{"compound": "Si0.71875Ge0.28125/Si0.28125Ge0.71875 interface, (001) orientation, at the in-plane lattice constant of Si", "method": "HSE06 with spin–orbit coupling", "barrier height for electrons going from Si0.71875Ge0.28125 to Si0.28125Ge0.71875 [eV]": 0.173, "barrier height for holes going from Si0.71875Ge0.28125 to Si0.28125Ge0.71875 [eV]": -0.458, "theoretical band gap of Si0.71875Ge0.28125 [eV]": 0.915, "theoretical band gap of Si0.28125Ge0.71875 [eV]": 0.630}
{"compound": "GaAs0.6875P0.3125/AlAs0.125P0.875 interface, (001) orientation, at the in-plane lattice constant of GaAs", "method": "HSE06 with spin–orbit coupling", "barrier height for electrons going from GaAs0.6875P0.3125 to AlAs0.125P0.875 [eV]": -0.454, "barrier height for holes going from GaAs0.6875P0.3125 to AlAs0.125P0.875 [eV]": 0.769, "theoretical band gap of GaAs0.6875P0.3125 [eV]": 1.55, "theoretical band gap of AlAs0.125P0.875 [eV]": 1.86}
{"compound": "In0.9375Ga0.0625As/In0.8125Ga0.1875As interface, (001) orientation, at the in-plane lattice constant of InAs", "method": "HSE06 with spin–orbit coupling", "barrier height for electrons going from In0.9375Ga0.0625As to In0.8125Ga0.1875As [eV]": 0.027, "barrier height for holes going from In0.9375Ga0.0625As to In0.8125Ga0.1875As [eV]": -0.042, "theoretical band gap of In0.9375Ga0.0625As [eV]": 0.277, "theoretical band gap of In0.8125Ga0.1875As [eV]": 0.262}
{"compound": "In0.4375Al0.5625As0.875P0.125/Al0.5625Ga0.4375As0.6875P0.3125 interface, (001) orientation, at the in-plane lattice constant of GaAs", "method": "HSE06 with spin–orbit coupling", "barrier height for electrons going from In0.4375Al0.5625As0.875P0.125 to Al0.5625Ga0.4375As0.6875P0.3125 [eV]": -0.060, "barrier height for holes going from In0.4375Al0.5625As0.875P0.125 to Al0.5625Ga0.4375As0.6875P0.3125 [eV]": 0.183, "theoretical band gap of In0.4375Al0.5625As0.875P0.125 [eV]": 1.767, "theoretical band gap of Al0.5625Ga0.4375As0.6875P0.3125 [eV]": 1.890}
{"compound": "Al0.125Ga0.875As0.125Sb0.875/Al0.625Ga0.375As0.6875Sb0.3125 interface, (110) orientation, at the in-plane lattice constant of InP", "method": "HSE06 with spin–orbit coupling", "barrier height for electrons going from Al0.125Ga0.875As0.125Sb0.875 to Al0.625Ga0.375As0.6875Sb0.3125 [eV]": 0.110, "barrier height for holes going from Al0.125Ga0.875As0.125Sb0.875 to Al0.625Ga0.375As0.6875Sb0.3125 [eV]": 0.689, "theoretical band gap of Al0.125Ga0.875As0.125Sb0.875 [eV]": 0.650, "theoretical band gap of Al0.625Ga0.375As0.6875Sb0.3125 [eV]": 1.449}
{"compound": "Al0.0625Ga0.9375As/AlAs0.375P0.625 interface, (001) orientation, at the in-plane lattice constant of GaAs", "method": "HSE06 with spin–orbit coupling", "barrier height for electrons going from Al0.0625Ga0.9375As to AlAs0.375P0.625 [eV]": -0.223, "barrier height for holes going from Al0.0625Ga0.9375As to AlAs0.375P0.625 [eV]": 0.745, "theoretical band gap of Al0.0625Ga0.9375As [eV]": 1.373, "theoretical band gap of AlAs0.375P0.625 [eV]": 1.895}
{"compound": "InAs0.1875P0.8125/In0.875Ga0.125P interface, (001) orientation, at the in-plane lattice constant of InP", "method": "HSE06 with spin–orbit coupling", "barrier height for electrons going from InAs0.1875P0.8125 to In0.875Ga0.125P [eV]": 0.100, "barrier height for holes going from InAs0.1875P0.8125 to In0.875Ga0.125P [eV]": 0.0789, "theoretical band gap of InAs0.1875P0.8125 [eV]": 1.17, "theoretical band gap of In0.875Ga0.125P [eV]": 1.35}
{"compound": "InAs/Al0.0625Ga0.9375As0.125Sb0.875 interface, (110) orientation, at the in-plane lattice constant of InAs", "method": "HSE06 with spin–orbit coupling", "barrier height for electrons going from InAs to Al0.0625Ga0.9375As0.125Sb0.875 [eV]": 0.778, "barrier height for holes going from InAs to Al0.0625Ga0.9375As0.125Sb0.875 [eV]": -0.553, "theoretical band gap of InAs [eV]": 0.300, "theoretical band gap of Al0.0625Ga0.9375As0.125Sb0.875 [eV]": 0.525}
{"compound": "In0.1875Ga0.8125P/Al0.9375Ga0.0625As0.3125P0.6875 interface, (001) orientation, at the in-plane lattice constant of In0.1875Ga0.8125P", "method": "HSE06 with spin–orbit coupling", "barrier height for electrons going from In0.1875Ga0.8125P to Al0.9375Ga0.0625As0.3125P0.6875 [eV]": -0.466, "barrier height for holes going from In0.1875Ga0.8125P to Al0.9375Ga0.0625As0.3125P0.6875 [eV]": 0.361, "theoretical band gap of In0.1875Ga0.8125P [eV]": 2.201, "theoretical band gap of Al0.9375Ga0.0625As0.3125P0.6875 [eV]": 2.097}
{"compound": "GaN/In0.125Al0.625Ga0.25N interface, (0001) orientation, at the in-plane lattice constant of GaN", "method": "HSE06 with spin–orbit coupling", "barrier height for electrons going from GaN to In0.125Al0.625Ga0.25N [eV]": 0.345, "theoretical band gap of GaN [eV]": 3.22, "theoretical band gap of In0.125Al0.625Ga0.25N [eV]": 3.82}
{"compound": "In0.1875Al0.1875Ga0.625As0.3125Sb0.6875/In0.5Al0.0625Ga0.4375Sb on GaSb(001)", "method": "HSE06 with spin–orbit coupling", "barrier height for electrons going from In0.1875Al0.1875Ga0.625As0.3125Sb0.6875 to In0.5Al0.0625Ga0.4375Sb [eV]": 0.113, "barrier height for holes going from In0.1875Al0.1875Ga0.625As0.3125Sb0.6875 to In0.5Al0.0625Ga0.4375Sb [eV]": -0.325, "theoretical band gap of In0.1875Al0.1875Ga0.625As0.3125Sb0.6875 [eV]": 0.607, "theoretical band gap of In0.5Al0.0625Ga0.4375Sb [eV]": 0.396}
{"compound": "In0.75Ga0.25As/In0.6875Al0.3125P interface, (001) orientation, at the in-plane lattice constant of InP", "method": "HSE06 with spin–orbit coupling", "barrier height for electrons going from In0.75Ga0.25As to In0.6875Al0.3125P [eV]": 0.845, "barrier height for holes going from In0.75Ga0.25As to In0.6875Al0.3125P [eV]": 0.542, "theoretical band gap of In0.75Ga0.25As [eV]": 0.448, "theoretical band gap of In0.6875Al0.3125P [eV]": 1.83}